r2SCAN predicts that Cu2MgO4 in I41/amd has a modulus of rigidity of 29.3 GPa, an elastic modulus of 78.7 GPa, a Poisson ratio (ν) of 0.34, a calculated density of 4.55 g cm⁻³, a modulus of hydrostatic compression of 65.3 GPa and a universal anisotropy index A^U of 8.5.